Computed values

DFT-r2SCAN run on NbVRhPt (Pmmm, orthorhombic) finished: plasma frequency = 4.36 eV, rms electron group velocity at EF = 4.14 ×10⁵ m/s, figure of merit ρ0λ = 11.6 ×10⁻¹⁶ Ω m², minimum unscreened plasma frequency = 4.13 eV, ħω_p (max) = 4.65 eV, product of bulk resistivity and mean free path (ρ0λ) along the optimal axis = 9.60 ×10⁻¹⁶ Ω m²
r²SCAN+U run on LiPbNpBr₆ (P3̄1c, trigonal) finished: convex hull distance ΔE_hull = 36 meV atom⁻¹, theoretical density = 5.20 g/cm^3
DFT-r2SCAN run on Ni13Au3 (Amm2) finished: total spin magnetic moment with spin-orbit coupling = 9.48 μB per formula unit
r²SCAN+U run on MgV₄O₁₀ (P1̄, triclinic) finished: net magnetic moment μ = 0.1 Bohr magnetons per atom
DFT-r2SCAN run on primitive-mixed CuAu copper zinc tin sulphide finished: electron occupation of the 5p subshell per tin atom = 1.9, electron occupation of the 3p subshell per sulfur atom = 4.9, normalized first moment of the occupied S 3p projected density of states about the VBM = -4.21 eV
PET-MAD-S 1.6 (machine-learned potential) run on GaAlSSe2 (Cc), -4.5% biaxial strain in the (001) plane, other dimensions held finished: lowest optical-branch frequency at the BZ center (negative for an imaginary mode) = 65.16 1/cm
r²SCAN with HSE06 band edges run on Li2Ti6O13 (C2/m), F on O's site, site 4i at 0.16 0 0.9, in the growth that favours it most (remark: further charges may be stable) finished: formation energy in the +1 charge state with the Fermi level at the valence band maximum = -3.20 eV, formation energy in the 0 charge state with the Fermi level at the valence band maximum = 0.67 eV
r²SCAN + SOC run on Ag2HgGeSe2S2 (Fmm2) (remark: The undoped crystal's own electrons and holes change the coefficient by 10 μV/K or more up to 10¹⁸ per cm³ at 300 K, up to 10¹⁹ at 600 K and up to 10²⁰ at 900 K, and the second set's often at heavier doping and lower temperature too. Those values, of which some even have their sign reversed, hang on the gap, and on giving electrons and holes the same relaxation time. r2SCAN usually makes a gap too narrow. HSE06 gives these bands a gap of 0.82 eV) finished: intrinsic Seebeck coefficient along the c axis at 300 K = -319 μV K⁻¹, intrinsic Seebeck coefficient along the c axis at 600 K = -170 μV K⁻¹, intrinsic Seebeck coefficient along the c axis at 900 K = -128 μV K⁻¹
DFT-HSE06 run on Mo₃O₂S₄ (Cm, monoclinic) finished: calculated lowest direct bandgap = 1.56 eV, calculated SOC-corrected band gap = 1.56 eV
HISS+SOC run on UCd2O5 (C2/c) finished: calculated Eg (direct) = 4.563 eV, mh* (harmonic average over directions) = 2.597 m₀
DFT-r2SCAN run on Ti6C3P (P21/m) finished: average Ti Bader charge = 1.38 e, average C Bader charge = -2.13 e, average P Bader charge = -1.92 e
DFT-r2SCAN run on Ag₃SiP₇ (P2₁/m, monoclinic) finished: DOS effective mass md* of the conduction band = 0.71 m₀, effective DOS Nc (T = 300 K) = 1.5e+19 cm⁻³, gap to the next-higher conduction band = 0.32 eV, effective mass of a hole (m*h) = 0.66 m₀, density of states effective mass of holes = 1.2 m₀, effective density of states in the valence band at 300 K = 3.1e+19 cm⁻³
DFT-r2SCAN run on Ta₃B₂P (P6₃/mmc, hexagonal) finished: real relative permittivity (n² − k²) at 633 nm = 6.3, ε2 at 633 nm = 19
DFT-HSE06 run on MgIn₂GeAsP₃ (Cm, monoclinic) finished: volume per atom = 24 Å³ per atom
DFT-r2SCAN run on Mg2Cu2Al3 (C2/m) finished: imaginary part of the interband dielectric function at 3 eV = 17, imaginary part of the interband dielectric function at 5 eV = 3.6
DFT-r2SCAN run on VPt₆Sb (P4/mmm, tetragonal) finished: vanadium site moment = 1.76 Bohr magnetons, antimony site moment = 0.04 Bohr magnetons